Simulation summary

H_i in orthorhombic KAuSe in Cmcm, no. 63 (growth conditions giving the lowest defect formation energy) was studied in r2SCAN+rVV10 with HSE06 band edges, where its formation energy with Fermi level at valence band top (charge +1) equals 0.85 eV, its formation energy with Fermi level at valence band top (charge 0) equals 1.89 eV and its formation energy with Fermi level at valence band top (charge -1) equals 3.27 eV.

monoclinic Cs2Pt(SeO3)2 in C2/m, no. 12 was studied in DFT-r2SCAN, where its volume equals 21.7 Å³/atom.

Within DFT-r2SCAN, tetragonal Ti2WRu in P4/mmm, no. 123 is found to have a resistivity times mean free path along worst axis of 8.85 ×10⁻¹⁶ Ω m².

tetragonal CdHg4Se5 in I-4m2, no. 119 was studied in DFT-r2SCAN, where its lowest optical phonon at the zone centre (negative if imaginary) equals 15.30 cm⁻¹.

Within DFT-r2SCAN, YCuGa2Al in I-4m2 is found to have an interband ε2 (0.5 eV) of 45, an interband ε2 (0.75 eV) of 32, an interband ε2 (1 eV) of 30, an interband ε2 (1.25 eV) of 25, an interband ε2 (1.5 eV) of 25 and an interband ε2 (2 eV) of 21.

Within DFT-r2SCAN, tetragonal SrScIn2 in P4/mmm, no. 123 is found to have an energy of formation of -0.51 eV/atom.

triclinic C10H13Cl2NO4 in P-1, no. 2 was studied in r2SCAN+rVV10, where its distance to the next valence band equals 0.09 eV.

The Ge 3d5/2 photoelectron line of orthorhombic GeAsSe in Pnna, no. 52 was studied in DFT-HSE06, where its binding energy from the valence band top equals 28.89 eV.

monoclinic Mg2ZnO3 in C2/m, no. 12 was studied in r2SCAN, averaged at 300 K, over all directions, where its mean hole mass equals 1.74 mₑ.

Within HSE06+SOC, orthorhombic Ba2MgP2 in Ibam, no. 72 is found to have a undoped Seebeck coefficient with scattering by density of states (600 K) of -553 μV/K and a undoped Seebeck coefficient with scattering by density of states (900 K) of -514 μV/K.

tetragonal NaBTiO4 in I-4, no. 82 was studied in HSE06+BSE, where its binding energy of the lowest direct exciton equals 2.121 eV, its energy of the lowest bright exciton equals 4.224 eV and its refractive index at 589 nm with excitons equals 1.819.

LaCoB3O7 in Cmme was studied in r2SCAN+U, where its mean Bader basin volume (La) equals 17.9 Å³, its mean Bader basin volume (Co) equals 9.1 Å³, its mean Bader basin volume (B) equals 1.2 Å³ and its mean Bader basin volume (O) equals 11.5 Å³.

Sn interstitial migration in rhombohedral SnGeTe2 in R3m, no. 160 (ion charge: 2, path: the easiest) was studied in r2SCAN+rVV10 on a learned potential's paths, where its migration barrier equals 0.24 eV.

Fe3Pd5 in Cmmm was studied in phonons alone in PBEsol, with the spins held in order, at 300 K, where its phonon-limited mean free path of electrons at 300 K equals 68.2 nm and its phonon-limited resistivity at 300 K equals 2.73 μΩ cm.

Within DFT-r2SCAN, cubic AgZnCr4Se8 in F-43m, no. 216 is found to have a net moment of 0.80 μB/atom.

Within r2SCAN+U, monoclinic CaFeScO4 in P2_1/m, no. 11 is found to have a volume of 11.2 Å³/atom.

tetragonal Ga4As2BiP in I-4, no. 82 (+0.8% isotropic strain within the (110) plane) was studied in AM05, where its volume equals 24.9 Å³/atom.

Within DFT-r2SCAN, monoclinic Ca2InRuO6 in P2_1/c, no. 14 is found to have a Curie Weiss temperature of -71 K.

Within DFT-r2SCAN, rhombohedral Ag3AmS3 in R-3, no. 148 is found to have a field gradient Vzz (Ag) of 1.80 ×10²¹ V/m², a field gradient's asymmetry (Ag) of 0.43, a field gradient Vzz (S) of 1.82 ×10²¹ V/m², a field gradient's asymmetry (S) of 0.49, a quadrupole coupling size (S) of 3.06 MHz and a highest NQR line (S) of 1.59 MHz.

Within SevenNet-l3i5 (machine-learned potential), rhombohedral SrY2Al9 in R-3m, no. 166 is found to have a lowest optical phonon at the zone centre (negative if imaginary) of 70.46 cm⁻¹.

Within DFT-r2SCAN, tetragonal CuGa5Se8 in P-42m, no. 111 is found to have a vibrational free energy (50 K) of 29 meV/atom, a vibrational free energy (100 K) of 24 meV/atom, a vibrational free energy (200 K) of 3 meV/atom, a vibrational free energy (298 K) of -29 meV/atom, a vibrational free energy (600 K) of -171 meV/atom and a vibrational free energy (1000 K) of -418 meV/atom.

A random alloy of BaMo0.25W0.75O4 in I41/a was studied in DFT-HSE06, where its computed band gap with spin-orbit coupling equals 5.72 eV.

Within r2SCAN+rVV10, tetragonal Ba5PbI4 in I4/m, no. 87 is found to have a nearest neighbours (Ba–Pb) of 3.38 Å and a nearest neighbours (Ba–I) of 3.51 Å.

Within DFT-r2SCAN, Y2Pt6Sn in C2/m is found to have a volume of 18.9 Å³/atom.

rhombohedral SnSbSe3 in R3m, no. 160 was studied in r2SCAN+rVV10, where its shear modulus equals 12.0 GPa, its Young's modulus equals 32.8 GPa, its Poisson ratio equals 0.36, its density equals 6.01 g/cm³, its hydrostatic bulk modulus equals 36.3 GPa and its universal anisotropy index equals 1.7.

cubic In4AsP3 in P-43m, no. 215 was studied in r2SCAN+rVV10, where its vibrational free energy (50 K) equals 35 meV/atom, its vibrational free energy (100 K) equals 30 meV/atom, its vibrational free energy (200 K) equals 11 meV/atom, its vibrational free energy (298 K) equals -19 meV/atom, its vibrational free energy (600 K) equals -152 meV/atom and its vibrational free energy (1000 K) equals -387 meV/atom.

Within DFT-r2SCAN, Ta4Fe7Si6 in Im-3m is found to have a nearest neighbours (Fe–Si) of 2.36 Å and a nearest neighbours (Ta–Fe) of 2.67 Å.

Within r2SCAN+U, orthorhombic CrWO4 in Cmmm, no. 65 is found to have a mean Bader charge (Cr) of 1.94 e, a mean Bader charge (W) of 2.91 e and a mean Bader charge (O) of -1.21 e.

F_Se in tetragonal Cu2InAlSe4 in I-4, no. 82 was studied in r2SCAN with HSE06 band edges, where its unpaired electrons (charge +1) equals 0.00, its unpaired electrons (charge 0) equals 1 and its unpaired electrons (charge -1) equals 0.00.

AgAlSe2 in P-4m2 (at 300 K) was studied in r2SCAN+rVV10, where its cubic forces at classical thermal displacements percent of harmonic equals 21, its four phonon percent of heat carrying phonons scattering equals 29 and its tunnelling percent of conductivity equals 9.

S on O's site in As2O5 in P212121 (site 4a at 0.21 0.22 0.25) was studied in r2SCAN with HSE06 band edges, where its zero phonon line (electron capture at charge +1) equals 2.44 eV, its mean phonon energy (electron capture at charge +1) equals 66 meV and its emission peak if radiative (electron capture at charge +1) equals 1.51 eV.

a tetragonal MgNbPd6(100) slab in P4/mmm, no. 123 (top layer 4 Pd, then MgNbPd2) was studied in DFT-r2SCAN, where its work function equals 4.71 eV.